We ran r2SCAN shifted to the HSE06 gap on SnCoCuS4 [Imma, #74] and found that its refractive index n_a at 589 nm is 3.87, its index of refraction for b-polarized light (589 nm) is 4.07 and its c-axis refractive index at 589 nm is 4.26.
When CsCN7 [P212121] is calculated with DFT-r2SCAN, the effective mass of electrons is 11.00 mₑ.
We ran DFT-HSE06 on Hf2CaSrN4 [P4mm, #99] (+1.6% biaxial strain in the (001) plane) and found that its computed E_gap is 2.6 eV.
When NICl [P2_1/c, #14] is calculated with r2SCAN+rVV10, the closest N–N contact distance is 1.09 Å and the nearest-neighbour I–Cl distance is 2.57 Å.
When Sn4La5 [Pnma, #62] is calculated with DFT-r2SCAN, the 5p orbital population per Sn atom (occupied states) is 3.0 and the band center ε_5p − E_F of occupied Sn states is -1.59 eV.
When Sr6Ag2Ga [Fmmm] is calculated with DFT-r2SCAN, the resistivity × MFP, worst axis is 47.4 ×10⁻¹⁶ Ω m².
We ran DFT-r2SCAN on Ba3Ta2O8 [R-3m] and found that its computed volume deformation potential of the minimum direct band gap is -3.58 eV and its bulk modulus is 70.6 GPa.
When La5Rh [C2/m] is calculated with DFT-r2SCAN, the total magnetic moment per atom is 0.0 μ_B/atom.
When VHf2NaF11 [C2/m, #12] is calculated with r2SCAN+U, the ratio of bulk to shear moduli (K/G) is 2.46, the compressional wave velocity is 4.73 km/s, the transverse wave speed c_T is 2.43 km/s, the average sound speed v_avg is 2.72 km/s, the Debye temperature θ_D is 333 K and the minimum lattice thermal conductivity κ_min is 0.90 W m-1 K-1.
When Al2Zn7Sc3 [R-3m, #166] is calculated with DFT-r2SCAN, the total magnetic moment per atom is 0.0 μ_B/atom.
When MAX-phase AlTi2N is calculated with revTPSS, the V/N is 13 Å³ per atom.
We ran DFT-r2SCAN on IrBaGe [P2_13, #198] and found that its absolute value of eQV_zz/h at the germanium nucleus is 59.0 MHz and its highest nuclear quadrupole resonance frequency of germanium is 9.83 MHz.
When a (101)-oriented Al2GaTa surface [I4/mmm, #139] is calculated with DFT-r2SCAN, the electron work function is 4.5 eV.
We ran DFT-r2SCAN on Cs2LiFeC6N6 [Fm-3m, #225] (remark: has imaginary modes) and found that its min. phonon freq. (imag. as negative) is -40 cm⁻¹ and its maximum phonon wavenumber is 2196 cm⁻¹.
We ran DFT-r2SCAN on PtCo8Zr3 [R3m, #160] and found that its computed SOC-corrected band gap is 0.00 eV.
We ran DFT-r2SCAN on SnPd6Mn2 [P-1, #2] and found that its Drude plasma frequency is 4.05 eV, its Fermi velocity v_F (rms) is 5.23 ×10⁵ m/s, its electrical resistivity times electron MFP is 16.5 ×10⁻¹⁶ Ω m², its smallest intraband plasma frequency is 3.77 eV, its ω_p,max is 4.53 eV and its ρ × λ (best axis) is 13.5 ×10⁻¹⁶ Ω m².
When orthorhombic perovskite TiBaO3 is calculated with DFT-r2SCAN (remark: doubtful), the hole effective mass (harmonic mean over directions) is 1.467 mₑ.
When Nb3V2Cr [Cmmm] (+1.2% biaxial strain in the (001) plane) is calculated with PET-MAD-S 1.6 (machine-learned potential), the strain energy is 3.184 meV per atom and the average in-plane stress (tensile positive) is 2.673 GPa.
We ran r2SCAN+rVV10 on Nb2S [P4/nmm] and found that its reflectivity at 450 nm is 51 %, its reflectivity at 550 nm is 53 %, its reflectivity at 633 nm is 55 % and its reflectivity at 650 nm is 56 %.
We ran MACE-MPA-0 (machine-learned potential) on Zn7Ti3Sc3 [R3m, #160] and found that its VRH shear modulus G is 36.93 GPa, its modulus of elasticity (Hill average) is 96.58 GPa, its maximum zone-centre vibrational frequency of the computational cell is 214.7 cm⁻¹, its energy relative to the composition-weighted average of Sc6Zn7 and Ti6Zn7 in their R-3m forms is 35.75 meV per atom, its Poisson's ratio (Voigt–Reuss–Hill average) is 0.308 and its speed of sound (longitudinal, polycrystalline) is 4.879 km/s.
When a (001)-oriented Li4SeO5 surface [C2/c, #15] (Li termination above O and Li, from the bulk band edges) is calculated with DFT-HSE06, the CBM depth below vacuum is 1.8 eV.
When Zn(S) in ZnSr2S3 [Pnma, #62] (site 4c at 0.01 0.25 0.4, in the growth that favours it most) is calculated with r2SCAN with HSE06 band edges, the charge-state -4 formation energy (E_F at the VB maximum) is 15.74 eV.
When Fe2CaPN [Cmcm, #63] is calculated with DFT-r2SCAN (remark: without LO-TO splitting), the ω_max(Γ) is 765 cm⁻¹.
When NdTlSe2 [R-3m, #166] is calculated with DFT-HSE06, the intrinsic electrical conductivity in the a direction divided by the relaxation time at 900 K is 0.00030 ×10¹⁸ per Ω m s and the intrinsic σ/τ along c at 900 K is 0.00034 ×10¹⁸ per Ω m s.